First-principles data

When rubidium hydrogen sulfate (Pc) is calculated with r2SCAN, the first-neighbor distance r(H–O) is 0.99 Å, the first-neighbor distance r(S–O) is 1.45 Å and the first-neighbor distance r(Rb–O) is 2.90 Å.
We ran HSE06 with r2SCAN's spin-orbit shift on a Bi2Te2Se/antimonene heterobilayer (remark: unreliable, as it has next to no gap) and found that its calculated energy gap of the bottom layer is 1.47 eV.
When P63/mmc Ti2GaN(10-11) on I-42m Cu2CdSiTe4(001) is calculated with r2SCAN+rVV10 (remark: this method failed a lab check: work of separation), the separation work is 1.14 J/m^2.
When CdAg2SiTe2Se2 (C2) is calculated with r2SCAN+rVV10, the shear modulus of elasticity is 13.7 GPa, the E is 37.4 GPa, the Poisson ratio is 0.36, the D_calc is 5.73 g cm⁻³, the bulk modulus of elasticity is 45.0 GPa and the elastic anisotropy index Aᵁ is 0.77.
We ran r2SCAN on Rh2BaSb (R-3m) and found that its formation energy is -0.62 eV per atom.
We ran r2SCAN on Ga6YLa5 (Cmmm) and found that its plasma frequency ωp is 3.30 eV, its RMS Fermi velocity is 5.00 ×10⁵ m/s, its ρλ is 26.5 ×10⁻¹⁶ Ω m², its ωp,min is 3.14 eV, its maximum plasma frequency is 3.47 eV and its ρλ along the most favorable axis is 24.2 ×10⁻¹⁶ Ω m².
When ZnMg3O4 (Cm) (at 600 kelvin) is calculated with r2SCAN, the lattice contribution to the thermal conductivity is 16 W/(m·K), the κL (isotopically pure) is 16 W/(m·K), the lattice thermal conductivity including grain-boundary scattering (100 nm grains) is 11 W/(m·K), the phonon thermal diffusivity is 4.9 mm²/s, the heat capacity at constant volume (Cv) is 3.24 MJ/(m³ K) and the heat-capacity-weighted phonon–phonon linewidth in per cent of frequency is 1.6.
When FeIrO4 (P2/c) (temperature: 300) is calculated with r2SCAN, the 4-phonon to total scattering rate ratio for heat-carrying modes (phonon BTE, r2SCAN, 300 K) is 2.7 % and the cutoff MFP giving half of the total lattice thermal conductivity at 300 K by the BTE with the r2SCAN meta-GGA is 56.0 nm.